Computed values

compound & method & remark & electronic permittivity of the film along the normal \\
\hline
Pnma SrHfO3(010) on Fm-3m Ir(100) & r2SCAN+rVV10 & this method missed its lab check & 4.09 \\
ferroelectric orthorhombic HfO$_2$(210)/WC(11$\bar{2}$0) & r2SCAN+rVV10 & this method missed its lab check & 4.70 \\
TiO$_2$(100) (P4$_2$/mnm) (distorted by relaxation)/TiC(100) & r2SCAN+rVV10 & carriers leaked into the film; this method missed its lab check & 6.49 \\
SrF$_2$(111)/WSi$_2$(110) & r2SCAN+rVV10 & this method missed its lab check & 2.18 \\